Simulation summary

formula	space group	theory	result
Ru2IrSi3	P4/mmm	GGA-PBEsol	elastic constant C33 405.6 GPa; elastic constant C44 107.0 GPa; VRH Poisson's ratio 0.393
SrLaPd2Sb2	P-3m1	r²SCAN	elastic constant C33 85.77 GPa; elastic constant C44 28.79 GPa; VRH Poisson's ratio 0.332; speed of sound (longitudinal, polycrystalline) 3.849 km s⁻¹; transverse elastic wave velocity in the polycrystal 1.932 km s⁻¹; Debye temperature from elastic constants 216.3 K
MgTa3B8	P6/mmm	GGA-PBEsol	elastic constant C33 401.9 GPa; elastic constant C44 169.9 GPa; VRH Poisson's ratio 0.184; speed of sound (longitudinal, polycrystalline) 7.221 km s⁻¹; transverse elastic wave velocity in the polycrystal 4.492 km s⁻¹; Debye temperature from elastic constants 704.2 K
β-LiGaO2	-	vdW-DF-cx	elastic constant C33 152 GPa; elastic constant C44 47.9 GPa; elastic constant C66 49.0 GPa
WV3N4	P3m1	HSE	elastic constant C33 570.5 GPa; elastic constant C44 39.22 GPa; VRH Poisson's ratio 0.397; speed of sound (longitudinal, polycrystalline) 6.946 km s⁻¹; transverse elastic wave velocity in the polycrystal 2.875 km s⁻¹; Debye temperature from elastic constants 440.1 K
sylvanite AgAuTe4	-	vdW-DF-cx	elastic constant C33 102 GPa; elastic constant C44 18.5 GPa; elastic constant C66 38.6 GPa
ikunolite (Bi4S3)	R-3m	GGA-PBEsol	elastic constant C33 43.00 GPa; elastic constant C44 28.11 GPa; VRH Poisson's ratio 0.312; speed of sound (longitudinal, polycrystalline) 2.881 km s⁻¹; transverse elastic wave velocity in the polycrystal 1.506 km s⁻¹; Debye temperature from elastic constants 166.5 K
SmScO3	Pnma	PBE0	elastic constant C33 304 GPa; elastic constant C44 89.5 GPa; elastic constant C66 110 GPa